First-principles data

tetragonal Au2 Hf4 Zn1 [I4/mmm]
functional: r²SCAN
conventional cell volume (Z = 2): 272.0 Å³

orthorhombic Ge1 Li8 O8 Si1 [Amm2]
functional: MACE-MPA-0 (machine-learned potential)
conventional cell volume: 352.8 Å³
number of atoms in the cell: 36

BaO2 [I41/amd]
functional: PBE
conventional cell volume (12 atoms): 304.6 Å³

V6PtGa [Pm-3]
functional: HISS+SOC
conventional cell volume: 106.0 Å³
number of atoms in the cell: 8
volume per atom: 13.25 Å³

tetragonal Ni5 Sb1 Zn2 [I4/mmm]
functional: r²SCAN
conventional cell volume (16 atoms): 193.3 Å³

hexagonal Ca1 Zn5 [P6/mmm]
functional: PBEsol
conventional cell volume (6 atoms): 100.8 Å³

ilmenite-type CdGeO$_3$
functional: MACE-MPA-0 (machine-learned potential)
conventional cell volume (hexagonal axes): 354.5 Å³
number of atoms in the cell: 30

orthorhombic Ca1 Ga1 Ge1 Y1 [Amm2]
functional: r²SCAN
conventional cell volume: 192.6 Å³
number of atoms in the cell: 8

orthorhombic Al2 Ca1 Zn2 [Fmmm]
functional: r²SCAN
conventional cell volume (Z = 4): 379.8 Å³

tetragonal Au2 Ta3 [I4/mmm]
functional: r²SCAN
conventional cell volume (10 atoms): 175.5 Å³

tetragonal O9 Pb1 Sr3 Zr2 [P4/mmm]
functional: PBE
conventional cell volume: 223.5 Å³
number of formula units Z: 1

tetragonal Au1 Mn2 Ru1 Sb2 [P-4m2]
functional: LDA
conventional cell volume: 113.9 Å³
number of atoms in the cell: 6

trigonal O6 Si1 Ti2 [P-31m]
functional: r²SCAN
conventional cell volume: 82.53 Å³
number of formula units Z: 1

hexagonal Fe1 Ga1 Mn1 [P6$_3$/mmc]
functional: r²SCAN
conventional cell volume: 79.98 Å³
number of atoms in the cell: 6

orthorhombic Cu1 V1 Zr1 [Imma]
functional: PBEsol
conventional cell volume (12 atoms): 184.5 Å³

tetragonal Ge2 Hf3 [P4/mbm]
functional: MACE-MPA-0 (machine-learned potential)
conventional cell volume: 186.8 Å³
number of atoms in the cell: 10
volume per atom: 18.68 Å³

tetragonal Ir1 O4 Sr2 [P4/mmm]
functional: SevenNet-0 (machine-learned potential)
conventional cell volume (Z = 1): 119.3 Å³

SiGe3S4Se4 [P1]
functional: r²SCAN+D3(BJ)
conventional cell volume (12 atoms): 309.6 Å³
volume per atom: 25.80 Å³

La2GaSbTe6 [Cm]
functional: rVV10
conventional cell volume: 745.7 Å³
number of formula units Z: 2
volume per atom: 37.28 Å³

rhombohedral Mg1 S3 Se2 Zn4 [R3m]
functional: PET-OMat-S (machine-learned potential)
conventional cell volume (hexagonal axes, 30 atoms): 664.2 Å³
volume per atom: 22.14 Å³

rhombohedral Na1 Nb1 O3 [R3c]
functional: r²SCAN
conventional cell volume (hexagonal axes): 359.1 Å³
number of atoms in the cell: 30

tetragonal Ag2 As1 Ba1 Bi1 [P4/nmm]
functional: r²SCAN+rVV10
conventional cell volume: 257.8 Å³
number of formula units Z: 2
volume per atom: 25.78 Å³

CaCu3Pt4O12 [Im-3]
functional: PET-OMat-S (machine-learned potential)
conventional cell volume (Z = 2): 438.5 Å³
volume per atom: 10.96 Å³

tetragonal Al1 Ga1 Ge2 Nb8 [P422]
functional: AM05
conventional cell volume: 201.7 Å³
number of atoms in the cell: 12

tetragonal Al2 Ir3 Mo1 [P4/mmm]
functional: r²SCAN
conventional cell volume (6 atoms): 83.08 Å³
volume per atom: 13.85 Å³

Mg2ZnO3 [P-3m1]
functional: SevenNet-0 (machine-learned potential)
conventional cell volume: 58.99 Å³
number of atoms in the cell: 6

tetragonal Si2 Y3 [P4/mbm]
functional: r²SCAN
conventional cell volume (10 atoms): 238.5 Å³

2H-AlN
functional: B3LYP
conventional cell volume: 42.04 Å³
number of formula units Z: 2
volume per atom: 10.51 Å³

rhombohedral Al1 N2 Sc1 [R3m]
functional: PET-OMat-S (machine-learned potential)
conventional cell volume (hexagonal axes): 151.9 Å³
number of formula units Z: 3
volume per atom: 12.65 Å³

monoclinic In2 N4 Sc1 Y1 [Cm]
functional: LDA
conventional cell volume: 198.5 Å³
number of atoms in the cell: 16

rhombohedral Cl6 Ga1 Tl1 [R-3]
functional: PBEsol
conventional cell volume (hexagonal axes): 560.7 Å³
number of formula units Z: 3
volume per atom: 23.36 Å³

tetragonal Ag1 Cu1 Hg1 Sn1 Te4 [I-4]
functional: r²SCAN
conventional cell volume: 512.5 Å³
number of atoms in the cell: 16